DFT results

[r²SCAN+rVV10] C24H22CoN8O4S2 [P-1, no. 2]: hole effective mass along the a axis = 18 m0
[r²SCAN] TaSeO5 [P1, no. 1]: valence-band hole effective mass at an angle of 12° to a = 4.4 m0, effective hole mass at 17 degrees from the direction perpendicular to the a–c plane = 8.9 m0, mh* (20° from c) = 16 m0
[r²SCAN+rVV10] RbLiScBr5 [C2/c, no. 15]: b-axis hole effective mass = 3.3 m0, hole effective mass along the a axis = 3.7 m0, effective mass of holes along c* = 7.1 m0
[r²SCAN+rVV10] SnNS [P21/c]: b-axis hole effective mass = 0.17 m0, c-axis hole effective mass = 0.21 m0, mh* normal to the bc plane = 6.8 m0